r2SCAN+rVV10 gives I7Nb3Te (P3m1, trigonal) an E above hull of 0.0 meV/atom, an energy of cohesion of 3.67 eV per atom, a mass per unit volume of 6.07 g/cm^3 and an energy of formation including the spin-orbit interaction of -0.661 eV per atom.

r2SCAN+rVV10 gives C7H14NNaO9P2 (P-1) an E above hull of 149 meV/atom, an energy of cohesion of 4.59 eV per atom and a mass per unit volume of 1.83 g/cm^3.

r²SCAN predicts that AgCrSe2 (P6_3/mmc, hexagonal) has an E above hull of 11 meV/atom, an energy of cohesion of 3.42 eV per atom and a mass per unit volume of 5.78 g/cm^3.

Experiment gives SiO2 (amorphous, silica glass) a density of 2.21 g/cm³. Experiment gives SiO2 (phase not stated) a cohesive energy of 433 kcal/mol. r²SCAN predicts that AST zeolite SiO2 (Fm-3m) has an E above hull of 25 meV/atom, an energy of cohesion of 6.45 eV per atom and a mass per unit volume of 1.59 g/cm^3.

r2SCAN+rVV10 predicts that TlAlSe2 (C2/c) has an E above hull of 0.0 meV/atom, an energy of cohesion of 3.75 eV per atom, a mass per unit volume of 5.83 g/cm^3 and an energy of formation including the spin-orbit interaction of -0.834 eV per atom.

r2SCAN+U gives CoF5Zn (P2_1/c, monoclinic) an E above hull of 40 meV/atom and a mass per unit volume of 4.38 g/cm^3.

r2SCAN+rVV10 gives Mg2Rb2S2Se (C2/m, monoclinic) an E above hull of 44 meV/atom, an energy of cohesion of 3.53 eV per atom and a mass per unit volume of 3.02 g/cm^3.

r2SCAN+rVV10 gives C16H13FO3S (P-1, triclinic) an E above hull of 232 meV/atom, an energy of cohesion of 5.10 eV per atom and a mass per unit volume of 1.54 g/cm^3.

r2SCAN+rVV10 predicts that LaLi3Po3 (R-3, rhombohedral) has an E above hull of 30 meV/atom, an energy of cohesion of 3.50 eV per atom, a mass per unit volume of 5.93 g/cm^3 and an energy of formation including the spin-orbit interaction of -1.068 eV per atom.

r²SCAN gives K3N11P6 (P4_132, cubic) an E above hull of 0.0 meV/atom, an energy of cohesion of 4.54 eV per atom and a mass per unit volume of 2.69 g/cm^3.

r2SCAN+rVV10 predicts that ordered Hg0.2Cd0.8Se (R3m, rhombohedral) has an E above hull of 7 meV/atom, an energy of cohesion of 2.58 eV per atom, a mass per unit volume of 6.08 g/cm^3 and an energy of formation including the spin-orbit interaction of -0.626 eV per atom.

r²SCAN gives FeS5U2 (C2/c, monoclinic) an E above hull of 0.0 meV/atom, an energy of cohesion of 5.30 eV per atom, a mass per unit volume of 7.03 g/cm^3 and an energy of formation including the spin-orbit interaction of -1.504 eV per atom.

r²SCAN gives AuCsF3 (C2/m, monoclinic) an E above hull of 39 meV/atom, an energy of cohesion of 3.26 eV per atom, a mass per unit volume of 6.16 g/cm^3 and an energy of formation including the spin-orbit interaction of -1.920 eV per atom.

r²SCAN gives AgCrS4Ti (Cm, monoclinic) an E above hull of 13 meV/atom, an energy of cohesion of 4.32 eV per atom and a mass per unit volume of 4.21 g/cm^3.

r2SCAN+rVV10 predicts that Cu2K2Te4Th (C2/m, monoclinic) has an E above hull of 7 meV/atom, an energy of cohesion of 3.94 eV per atom, a mass per unit volume of 5.74 g/cm^3 and an energy of formation including the spin-orbit interaction of -0.997 eV per atom.

r²SCAN predicts that Ag2AlCaF8 (P2/m, monoclinic) has an E above hull of 66 meV/atom, an energy of cohesion of 4.36 eV per atom and a mass per unit volume of 4.29 g/cm^3.